{"formula": "beta-K2CO3", "sg": "C2/c", "case": "oxygen vacancy defect, site 8f at 0.17 0.4 0.69", "xc": "DD-RSH-CAM", "remark": "further charges may be stable", "(+/2+) level relative to the valence band maximum [eV]": 3.27, "(+/2+) level's depth below the conduction band minimum [eV]": 5.72, "(0/+) level relative to the valence band maximum [eV]": 4.68, "(0/+) level's depth below the conduction band minimum [eV]": 4.31}
{"formula": "SnZnCuAgTe4", "sg": "I-4", "case": "chromium dopant on a tin site", "xc": "r2SCAN+rVV10 with HSE06 band edges", "(−/0) level relative to the valence band maximum [eV]": 0.42, "(−/0) level's depth below the conduction band minimum [eV]": 0.02}
{"formula": "cubic Y2O3", "sg": "Ia-3", "case": "phosphorus dopant on an yttrium site, site 24d at 0.28 0 0.25", "xc": "hybrid DFT (HSE06)", "remark": "further charges may be stable", "(0/2+) level relative to the valence band maximum [eV]": 3.78, "(0/2+) level's depth below the conduction band minimum [eV]": 1.88}
{"formula": "Zn2Rb2AsP", "sg": "P-6m2", "case": "chromium dopant on a zinc site, site 1c at 1/3 2/3 0", "xc": "r2SCAN+rVV10 with HSE06 band edges", "remark": "further charges may be stable", "(−/0) level relative to the valence band maximum [eV]": 1.01, "(−/0) level's depth below the conduction band minimum [eV]": 0.17}
{"formula": "HfS3", "sg": "Cmcm", "case": "phosphorus dopant on a sulfur site, site 8g at 0.2 0.91 0.25", "xc": "hybrid DFT (HSE06)", "(+/3+) level relative to the valence band maximum [eV]": 0.29, "(+/3+) level's depth below the conduction band minimum [eV]": 1.50, "(0/+) level relative to the valence band maximum [eV]": 0.78, "(0/+) level's depth below the conduction band minimum [eV]": 1.01, "(−/0) level relative to the valence band maximum [eV]": 1.17, "(−/0) level's depth below the conduction band minimum [eV]": 0.62}
{"formula": "Ca2Ba3Si2N6", "sg": "C2/c", "case": "silicon vacancy defect", "xc": "hybrid DFT (HSE06)", "(2+/4+) level relative to the valence band maximum [eV]": 0.07, "(2+/4+) level's depth below the conduction band minimum [eV]": 2.57, "(+/2+) level relative to the valence band maximum [eV]": 1.57, "(+/2+) level's depth below the conduction band minimum [eV]": 1.06, "(2−/−) level relative to the valence band maximum [eV]": 2.08, "(2−/−) level's depth below the conduction band minimum [eV]": 0.55}
{"formula": "thoreaulite (Ta2SnO6)", "case": "tungsten dopant on a tantalum site", "xc": "DD-RSH-CAM", "(0/+) level relative to the valence band maximum [eV]": 1.78, "(0/+) level's depth below the conduction band minimum [eV]": 1.72, "(−/0) level relative to the valence band maximum [eV]": 2.19, "(−/0) level's depth below the conduction band minimum [eV]": 1.31}
{"formula": "Cd4TeSe3", "sg": "R3m", "case": "holmium dopant on a cadmium site, site 3a at 0 0 0.49", "xc": "r2SCAN+rVV10 with HSE06 band edges", "remark": "4f levels left out", "(0/+) level relative to the valence band maximum [eV]": 0.90, "(0/+) level's depth below the conduction band minimum [eV]": 0.02}
{"formula": "amorphous Ga2O3", "case": "iodine dopant on an oxygen site, mean over sites", "xc": "hybrid DFT (HSE06)", "remark": "this method failed its lab check; a learned potential made the glass; often metastable; the carrier often lies away from the defect", "(−/+) level relative to the valence band maximum [eV]": 3.85, "(−/+) level's depth below the conduction band minimum [eV]": -0.10}
{"formula": "Ba2LaAg5S6", "sg": "C2/m", "case": "F on S's site, site 4i at 0.41 0 0.26", "xc": "hybrid DFT (HSE06)", "(−/+) level relative to the valence band maximum [eV]": 1.65, "(−/+) level's depth below the conduction band minimum [eV]": 0.61}
{"formula": "Mg4TeSe2S", "sg": "P-4m2", "case": "lithium dopant on a magnesium site, site 2g at 0 0.5 0.15", "xc": "hybrid DFT (HSE06)", "remark": "further charges may be stable", "(−/0) level relative to the valence band maximum [eV]": 0.71, "(−/0) level's depth below the conduction band minimum [eV]": 2.15}
{"formula": "In2CuPS2", "sg": "I-4m2", "case": "sulfur antisite on the phosphorus site", "xc": "hybrid DFT (HSE06)", "(0/+) level relative to the valence band maximum [eV]": 0.97, "(0/+) level's depth below the conduction band minimum [eV]": 0.01}